{"compound": "Cs2NaIrCl6", "space_group": "No. 225", "system": "on the lattice of Cs2AgIrCl6", "method": "DFT-HSE06", "electron effective mass [electron masses]": 0.64}
{"compound": "F-43m BeTe(110) on Fd-3m Ge(110)", "method": "r²SCAN+rVV10 with dielectric-dependent hybrid r²SCAN band edges", "remark": "this method missed its lab check", "conduction offset (film less substrate) [eV]": 0.92}
{"compound": "CaLaPdZn", "space_group": "No. 38", "method": "DFT-r2SCAN", "volume [Å³ per atom]": 25.7}
{"compound": "Co2NiAl", "space_group": "I-4m2", "method": "r²SCAN + SOC", "spin magnetisation [T]": 0.91}
{"compound": "BaCu2MnBr8", "space_group": "C2/m", "method": "r²SCAN+U+rVV10", "magnetisation [T]": 0.098}
{"compound": "As2OS2", "space_group": "No. 1", "method": "r²SCAN+rVV10", "elastic constant (C44) [GPa]": 13.1, "elastic constant (C55) [GPa]": 24.0, "elastic constant (C66) [GPa]": 6.4, "elastic constant (C14) [GPa]": 2.7, "elastic constant (C15) [GPa]": -2.5, "elastic constant (C16) [GPa]": -0.3}
{"compound": "Pt8InAl2", "space_group": "No. 12", "method": "DFT-r2SCAN", "field gradient Vzz (In) [×10²¹ V/m²]": -11.5, "field gradient's asymmetry (In)": 0.04, "quadrupole coupling size (In) [MHz]": 214, "highest NQR line (In) [MHz]": 35.6, "field gradient Vzz (Al) [×10²¹ V/m²]": -1.52, "field gradient's asymmetry (Al)": 0.60}
{"compound": "VMoO5", "space_group": "No. 85", "system": "Sb substitutional on vanadium, 1 in 4", "method": "DFT-HSE06", "calculated gap between filled and empty levels [eV]": 1.112, "net spin moment of the cell [μB]": 2, "largest spin moment on one atom [μB]": 0.751}